Calculated properties

* LaAu9Ga3 (space group C2/m, No. 12): r2SCAN enthalpy of formation -0.33 eV per atom
* Tm2ReB6 (space group Pbam, No. 55): r2SCAN enthalpy of formation -0.76 eV per atom
* Y3Ni2Sn2 (space group Immm, No. 71): r2SCAN enthalpy of formation -0.62 eV per atom
* CdPb4S5 (space group I4/mmm, No. 139): HSE06 enthalpy of formation -0.57 eV per atom
* rubidium hexabromostannate (space group I4/m, No. 87): r2SCAN+rVV10 enthalpy of formation -1.40 eV per atom
* AGGS (space group P1, No. 1): r2SCAN enthalpy of formation -0.52 eV per atom
* Ti2Fe7Al2Si (space group Immm): r2SCAN enthalpy of formation -0.25 eV per atom
* CuPdTe (space group P4/nmm, No. 129): PBEsol enthalpy of formation -0.16 eV per atom
* TaW2Mo8 (space group C2/m, No. 12): r2SCAN enthalpy of formation -0.05 eV per atom
* PbSnMgTe3 (space group C2/c, No. 15), C2 ordering, 71% unlike pairs: PBEsol (remark: doubtful: a label or description may not fit the structure that was computed) enthalpy of formation -0.48 eV per atom
* Y3Cu3Zn (space group C2/m, No. 12): r2SCAN enthalpy of formation -0.26 eV per atom
* LiCeF5 (space group I4_1/a, No. 88): r2SCAN enthalpy of formation -3.77 eV per atom